When NiPt12O16 in P-1 is calculated with r2SCAN+U, the hull distance is 0.0 meV per atom, the density of states at the Fermi level is 0.33 per eV per atom, the unenhanced Sommerfeld coefficient γ is 22.6 mJ/(mol K²), the volumetric mass density is 12.44 g cm⁻³ and the ΔE_f with SOC is -0.694 eV per atom. We ran r2SCAN on In4Pd2MgCa in Amm2 and found that its hull distance is 36 meV per atom, its cohesive energy E_c is 3.27 eV per atom, its density of states at the Fermi level is 0.31 per eV per atom, its unenhanced Sommerfeld coefficient γ is 5.76 mJ/(mol K²) and its volumetric mass density is 7.04 g cm⁻³. When Al5RuNi4 in P4/mmm is calculated with r2SCAN, the hull distance is 27 meV per atom, the cohesive energy E_c is 4.98 eV per atom, the density of states at the Fermi level is 0.45 per eV per atom, the unenhanced Sommerfeld coefficient γ is 10.6 mJ/(mol K²) and the volumetric mass density is 6.46 g cm⁻³. We ran r2SCAN on Cu2ScSr in P4/mmm and found that its hull distance is 120 meV per atom, its cohesive energy E_c is 3.47 eV per atom, its density of states at the Fermi level is 0.91 per eV per atom, its unenhanced Sommerfeld coefficient γ is 8.60 mJ/(mol K²) and its volumetric mass density is 5.09 g cm⁻³. We ran r2SCAN on Ru3HoB2 in P6/mmm and found that its hull distance is 0.0 meV per atom, its density of states at the Fermi level is 0.59 per eV per atom, its unenhanced Sommerfeld coefficient γ is 8.34 mJ/(mol K²) and its volumetric mass density is 10.45 g cm⁻³. When Laves phase Ni3Ti2Si is calculated with r2SCAN, the hull distance is 19 meV per atom, the cohesive energy E_c is 5.30 eV per atom, the density of states at the Fermi level is 0.86 per eV per atom, the unenhanced Sommerfeld coefficient γ is 12.18 mJ/(mol K²) and the volumetric mass density is 6.71 g cm⁻³. When AlZnIrCa in Cmc2_1 is calculated with r2SCAN, the hull distance is 86 meV per atom, the cohesive energy E_c is 4.14 eV per atom, the density of states at the Fermi level is 0.51 per eV per atom, the unenhanced Sommerfeld coefficient γ is 4.80 mJ/(mol K²), the volumetric mass density is 6.85 g cm⁻³ and the ΔE_f with SOC is -0.562 eV per atom. When ZnAgY in C2/m is calculated with r2SCAN, the hull distance is 32 meV per atom, the cohesive energy E_c is 3.17 eV per atom, the density of states at the Fermi level is 0.65 per eV per atom, the unenhanced Sommerfeld coefficient γ is 4.59 mJ/(mol K²) and the volumetric mass density is 6.97 g cm⁻³. We ran r2SCAN on Sr5Si3F in I4/mcm and found that its hull distance is 7 meV per atom, its cohesive energy E_c is 3.76 eV per atom, its density of states at the Fermi level is 0.43 per eV per atom, its unenhanced Sommerfeld coefficient γ is 9.18 mJ/(mol K²) and its volumetric mass density is 3.51 g cm⁻³. When RhSrKO3 in C2/m is calculated with r2SCAN, the hull distance is 49 meV per atom, the cohesive energy E_c is 4.56 eV per atom, the density of states at the Fermi level is 0.28 per eV per atom, the unenhanced Sommerfeld coefficient γ is 3.96 mJ/(mol K²) and the volumetric mass density is 4.80 g cm⁻³. When Al5GaRh6 in Cmmm is calculated with r2SCAN, the hull distance is 1 meV per atom, the cohesive energy E_c is 5.55 eV per atom, the density of states at the Fermi level is 0.24 per eV per atom, the unenhanced Sommerfeld coefficient γ is 6.7 mJ/(mol K²) and the volumetric mass density is 8.58 g cm⁻³. We ran r2SCAN on ZnY4Se3 in I4/mmm and found that its hull distance is 13 meV per atom, its cohesive energy E_c is 4.83 eV per atom, its density of states at the Fermi level is 0.34 per eV per atom, its unenhanced Sommerfeld coefficient γ is 6.48 mJ/(mol K²) and its volumetric mass density is 5.63 g cm⁻³.